First-principles data

r2SCAN+rVV10 run on PbSnTe2 (space group R-3m) finished: wavenumber of the softest optical phonon = 16 cm^-1, highest zone-centre phonon wavenumber with the longitudinal-optical (LO) correction = 126 cm^-1